Calculated properties

1. ZnTiWO6 (P-31c): r2SCAN meta-GGA stiffness matrix element C$_{11}$ 332 GPa, stiffness matrix element C$_{12}$ 159 GPa, stiffness matrix element C$_{13}$ 79.7 GPa, stiffness matrix element C$_{33}$ 191 GPa, stiffness matrix element C$_{44}$ 42.9 GPa, stiffness matrix element C$_{15}$ -14.7 GPa
2. NbRuRhIr (Pmmm): r2SCAN meta-GGA stiffness matrix element C$_{44}$ 218 GPa, stiffness matrix element C$_{55}$ 225 GPa, stiffness matrix element C$_{66}$ 231 GPa
3. Ta$_3$W (No. 71): r2SCAN meta-GGA stiffness matrix element C$_{11}$ 344 GPa, stiffness matrix element C$_{12}$ 176 GPa, stiffness matrix element C$_{13}$ 161 GPa, stiffness matrix element C$_{22}$ 327 GPa, stiffness matrix element C$_{23}$ 170 GPa, stiffness matrix element C$_{33}$ 353 GPa
4. CsTiCl3 (C2/m): r²SCAN+U+rVV10 stiffness matrix element C$_{44}$ 5.0 GPa, stiffness matrix element C$_{55}$ 4.9 GPa, stiffness matrix element C$_{66}$ 10.6 GPa, stiffness matrix element C$_{15}$ -0.1 GPa, stiffness matrix element C$_{25}$ 0.1 GPa, stiffness matrix element C$_{35}$ 0.4 GPa